First-principles data

formula & symmetry & method & remark & result \\
\hline
LiCd$_2$Ge & F-43m & MS2 & - & unit cell volume (16 atoms) 301.8 Å³ \\
RuCo & Cmmm & DFT (LDA) & doubtful & unit cell volume 47.85 Å³; number of formula units Z 2 \\
trigonal Te & - & DFT-PBEsol & - & unit cell volume (3 atoms) 96.08 Å³ \\
Ga$_2$PtZr$_2$ & P4/mbm & DFT (r2SCAN) & - & unit cell volume (Z = 2) 178.2 Å³ \\
NiPt$_2$CoSi$_4$ & Pm & DFT-PBEsol & - & unit cell volume (Z = 1) 105.9 Å³; volume per atom 13.24 Å³ \\
Be4CdTe5 & I-4m2 & DFT (r2SCAN) & - & unit cell volume 498.7 Å³; number of formula units Z 2 \\
GaCd$_2$CuTe$_4$ & I-42m & r2SCAN+rVV10 & - & unit cell volume (16 atoms) 490.2 Å³; volume per atom 30.64 Å³ \\
Np$_3$BiK$_4$O$_{12}$ & C2/m & DFT (r2SCAN) & - & unit cell volume (Z = 2) 635.6 Å³ \\
InAlN2 & P3m1 & r2SCAN+D4 & - & unit cell volume 51.31 Å³; number of formula units Z 1 \\
Pt$_2$Ni$_2$Ti & C2/m & SevenNet-l3i5 (machine-learned potential) & - & unit cell volume (Z = 2) 137.4 Å³; volume per atom 13.74 Å³ \\
Sn2S2SeTe & P3m1 & PBE+D3(BJ) & - & unit cell volume 151.6 Å³; number of formula units Z 1; volume per atom 25.27 Å³ \\
Ba6Mg2In & Fmmm & DFT (r2SCAN) & - & unit cell volume 1782 Å³; number of formula units Z 4; volume per atom 49.51 Å³ \\
BiSc$_3$ & Pm-3m & DFT-PBE & - & unit cell volume 96.00 Å³; number of formula units Z 1 \\
Cu$_3$SbTe$_4$ & I-42m & hybrid DFT (HSE06) & - & unit cell volume (Z = 2) 450.5 Å³ \\
Ni$_4$Co$_3$ & R3 & PET-OMat-S (machine-learned potential) & - & unit cell volume (hexagonal axes) 226.1 Å³; number of atoms in the cell 21 \\
CuBiTeSe & Pmc21 & DFT-PBE & - & unit cell volume (8 atoms) 234.5 Å³; volume per atom 29.32 Å³ \\
Ca$_3$TeO$_6$ & R-3 & hybrid DFT (HSE06) & - & unit cell volume (hexagonal axes) 399.3 Å³; number of atoms in the cell 30 \\
Mn2Co4GaSi & P4/mmm & DFT (r2SCAN) & - & unit cell volume 89.04 Å³; number of atoms in the cell 8 \\
Al3InAs4 & P-43m & GFN1-xTB (tight binding) & - & unit cell volume 181.0 Å³; number of atoms in the cell 8; volume per atom 22.62 Å³ \\
Ag$_2$KRbSe$_2$ & P4mm & DFT-PBEsol & - & unit cell volume 157.4 Å³; number of atoms in the cell 6 \\
NbPtAu & Pmmn & DFT-PBEsol & - & unit cell volume (Z = 2) 97.08 Å³ \\
Ag$_2$LiAsO$_4$ & I-42m & DFT-PBE & - & unit cell volume 221.2 Å³; number of formula units Z 2 \\
SnScIO$_6$ & P312 & WC & doubtful: it relaxed to a cell whose proportions differ from the given one's by over 8% & unit cell volume (Z = 1) 113.1 Å³ \\
SnMnAgTlBr$_6$ & R3 & MS0 & - & unit cell volume (hexagonal axes) 943.4 Å³; number of formula units Z 3 \\